DFT results

## rock-salt CaS in Fm-3m
optB88-vdW results
unit cell volume (8 atoms): 185.2 Å³